DFT results

Task: estimate the GGA-PBEsol result for a neutral Li-site vacancy in cubic AlHfLiPt (F-43m) (32-site supercell, all Δμ = 0 relative to the elemental phases).
Answer: E_f 0.97 eV

Q: What does MACE-MPA-0+D3(BJ) (machine-learned potential) give for a neutral Se vacancy (site 2 of 2) in AsSeS (P1) (36-atom cell, from the pure elements)?
A: The E_f is 0.22 eV.

Q: What does r2SCAN meta-GGA give for a neutral O-site vacancy in orthorhombic IrO4Ru (Cmmm) (under O-rich conditions, 4i site with fractional coordinates 0, 0.31, 0)?
A: The E_f is 3.81 eV.

Task: estimate the HSE06 hybrid DFT result for a neutral Ti-site vacancy in rhombohedral C3Ta5Ti (R3) (36-site supercell, all Δμ = 0 relative to the elemental phases) (remark: doubtful: it includes the strain energy of another functional's geometry).
Answer: E_f 6.21 eV

Q: What does GGA-PBEsol give for a neutral Sc antisite on the Mg site in orthorhombic MgPtSc (Pnma) (24-site supercell, all Δμ = 0 relative to the elemental phases)?
A: The E_f is -0.15 eV.

Task: estimate the r2SCAN meta-GGA result for a neutral Hf antisite on the vanadium site (site 2 of 3) in trigonal HfN6Nb2V3 (P3m1) (48-site supercell, all Δμ = 0 relative to the elemental phases) (remark: doubtful).
Answer: E_f -1.32 eV

Task: estimate the PET-OMat-S (machine-learned potential) result for a neutral Pb antisite on the S site (next to 6 Pb) in trigonal BaPb2S3 (P-3m1) (24-site supercell, all Δμ = 0 relative to the elemental phases).
Answer: E_f 3.38 eV

Q: What does HSE06 hybrid DFT give for a neutral Pd-site vacancy (12-fold site) in tetragonal CaPd5Si2Y (P4/mmm) (36-site supercell, all Δμ = 0 relative to the elemental phases) (remark: doubtful: it includes the strain energy of another functional's geometry)?
A: The E_f is 2.02 eV.

Q: What does r2SCAN+SOC give for a neutral Sr vacancy in SrMg6Sn2 (P4/mmm) (36-atom cell, from the pure elements) (remark: doubtful: it includes the strain energy of another functional's geometry)?
A: The E_f is 2.90 eV.

Task: estimate the HSE06 hybrid DFT result for a neutral O-site vacancy in trigonal O9Sr4Ta2 (P-3c1) (at the O-rich extreme).
Answer: E_f 5.97 eV

Task: estimate the DFT-LDA result for a neutral O-site vacancy in trigonal CsGeIO6 (P312) (27-site supercell, all Δμ = 0 relative to the elemental phases) (remark: doubtful: it includes the strain energy of another functional's geometry).
Answer: E_f 1.26 eV

Q: What does r2SCAN meta-GGA give for a neutral Ti-site vacancy (6-fold site) in orthorhombic Nb3Si4Ti3 (Amm2) (30-site supercell, all Δμ = 0 relative to the elemental phases)?
A: The E_f is 3.96 eV.

Task: estimate the GGA-PBEsol result for a neutral Pt-site vacancy (site 4 of 4) in tetragonal AuNb2Pt9 (P4/mmm) (24-site supercell, all Δμ = 0 relative to the elemental phases).
Answer: E_f 1.66 eV

Q: What does r2SCAN meta-GGA give for a neutral Ag-site vacancy in monoclinic Ag4P2S7 (C2/c) (Wyckoff site 8f, x = 0.04, y = 0.22, z = 0.05, Ag-rich chemical potential)?
A: The E_f is 0.87 eV.

Task: estimate the HSE06 hybrid DFT result for a neutral Ag-on-Se antisite in SrScAgSeTe2 (Cmcm) (36-atom cell, from the pure elements) (remark: doubtful: it includes the strain energy of another functional's geometry).
Answer: E_f 3.60 eV

Q: What does GGA-PBEsol give for a neutral Ti vacancy in Ti2NbGe2 (P4/mbm) (40-atom cell, from the pure elements)?
A: The E_f is 3.24 eV.

Q: What does PET-MAD-S 1.6 (machine-learned potential) give for a neutral Cd vacancy (site 3 of 3) in Cd3Zn4Te7 (P1) (42-atom cell, from the pure elements)?
A: The E_f is 2.28 eV.

Task: estimate the r2SCAN+U result for a neutral O-site vacancy in rhombohedral O6ScSr2W (R-3) (at the O-rich extreme).
Answer: E_f 5.93 eV

Task: estimate the optPBE-vdW result for a neutral Si-site vacancy in orthorhombic RuSiTa (Pnma) (24-site supercell, all Δμ = 0 relative to the elemental phases) (remark: doubtful: it includes the strain energy of another functional's geometry).
Answer: E_f 3.07 eV

Q: What does GGA-PBEsol give for a neutral O-site vacancy (site 1 of 3) in monoclinic CaNb2O6 (C2/m) (36-site supercell, all Δμ = 0 relative to the elemental phases)?
A: The E_f is 6.15 eV.

Task: estimate the r2SCAN meta-GGA result for a neutral As-site vacancy in tetragonal AsNb (I41md) (at the As-rich extreme).
Answer: E_f 4.35 eV

Q: What does DFT-LDA give for a neutral S antisite on the Se site (site 5 of 7) in trigonal ordered InSe0.875S0.125 (P3m1) (48-site supercell, all Δμ = 0 relative to the elemental phases) (remark: doubtful: it includes the strain energy of another functional's geometry)?
A: The E_f is -0.22 eV.

Q: What does r2SCAN meta-GGA give for a neutral Ru-site vacancy in hexagonal Al12Ce3Ru4 (P63/mmc) (2a site (0, 0, 0), Ru-rich conditions)?
A: The E_f is 2.70 eV.

Task: estimate the TM result for a neutral Ag-on-Mg antisite (next to 7 Ag, 6 Mg and 1 Sn) in Mg4Ag3Sn (R-3m) (32-atom cell, from the pure elements) (remark: doubtful: it includes the strain energy of another functional's geometry).
Answer: E_f 0.29 eV